DFT-LDA run on B1 InN finished: volume of the unit cell (Z = 4) = 99.19 Å³, volume per atom = 12.40 Å³
r2SCAN meta-GGA run on tetragonal Ti5NiPd4 in P4/mmm finished: volume of the unit cell = 150.2 Å³, number of atoms in the cell = 10
HISS run on hexagonal WRu3 in P6_3/mmc finished: volume of the unit cell = 109.3 Å³, number of atoms in the cell = 8
r2SCAN meta-GGA run on hexagonal La2Ni12Si7 in P-6 finished: volume of the unit cell = 276.6 Å³, number of atoms in the cell = 21
GGA-PBEsol run on monoclinic Ge3Si3P8 in C2 finished: volume of the unit cell = 525.1 Å³, number of atoms in the cell = 28, volume per atom = 18.75 Å³
LAK run on orthorhombic Li4BeP2 in Pmm2 finished: volume of the unit cell = 92.12 Å³, number of formula units Z = 1, volume per atom = 13.16 Å³
r²SCAN+rVV10 run on monoclinic Bi2MgS4 in C2/m finished: volume of the unit cell = 359.4 Å³, number of formula units Z = 2
GGA-PBE run on half-Heusler MgAgAs finished: volume of the unit cell (Z = 4) = 254.5 Å³